DFT results

tetragonal AgReO<sub>4</sub> (I4<sub>1</sub>/a, no. 88) was studied in PBEsol+U, where its unit cell volume (24 atoms) equals 317.6 Å³.
Within DFT (PBE), orthorhombic Ta<sub>3</sub>Co<sub>2</sub>SiB<sub>2</sub> (Cmcm, no. 63) is found to have a unit-cell volume of 384.0 Å³, a number of atoms in the cell of 32 and a volume per atom of 12.00 Å³.
trigonal CaRhO<sub>6</sub>Br (P312, no. 149) was studied in MS2, where its unit cell volume equals 110.9 Å³, its number of atoms in the cell equals 9 and its volume per atom equals 12.33 Å³.
Within r2SCAN meta-GGA, cubic SrCa<sub>3</sub>BiTe<sub>3</sub> (Pm-3m, no. 221) is found to have a conventional cell volume (8 atoms) of 275.0 Å³.
Within MACE-MPA-0 (machine-learned potential), Hf2Al2C3 (C2/m) is found to have a volume of the unit cell (14 atoms) of 178.5 Å³.
Within rev-vdW-DF2, orthorhombic VS<sub>2</sub> (Cmce, no. 64) is found to have a volume of the conventional unit cell (24 atoms) of 403.6 Å³.
trigonal ordered NbMo<sub>1.5</sub>W<sub>0.5</sub> (P3m1, no. 156) was studied in PET-MAD-S 1.6 (machine-learned potential), where its unit cell volume (6 atoms) equals 98.96 Å³ and its volume per atom equals 16.49 Å³.
tetragonal TaO<sub>2</sub>F (P4/mmm, no. 123) was studied in SevenNet-l3i5 (machine-learned potential), where its volume of the unit cell equals 62.16 Å³ and its number of atoms in the cell equals 4.
Bi2WO6 (C2/m) was studied in r2SCAN meta-GGA, where its unit cell volume (Z = 4) equals 500.3 Å³.
Within r2SCAN+rVV10, cubic SrLa<sub>2</sub>O<sub>4</sub> (Fd-3m, no. 227) is found to have a unit-cell volume of 1089 Å³, a number of formula units Z of 8 and a volume per atom of 19.45 Å³.
tetragonal YRu<sub>2</sub>Si<sub>2</sub> (I4/mmm, no. 139) was studied in r2SCAN meta-GGA, where its cell volume V (Z = 2) equals 165.5 Å³.
monoclinic TiZrNiSi<sub>3</sub> (Pm, no. 6) was studied in r2SCAN meta-GGA, where its cell volume equals 90.88 Å³ and its number of formula units Z equals 1.